Simulation summary

When a neutral interstitial He atom (He_i) in Ga2Te2BrI [Cm] (36-atom cell) is calculated with r²SCAN+D3(BJ), the maximum host-atom displacement Δr_max is 0.114 Å.